Compound	Space group	Theory	Unit cell volume (Z = 2) [Å³]	Volume per atom [Å³]
Sn6Cu3La2	I4mm	r²SCAN	527.8	23.99